DFT results

crystal, symmetry, method, "highest vibration at Γ, without the longitudinal shift [cm⁻¹]"
CaAg2Ge2, I4/mmm, r²SCAN, 262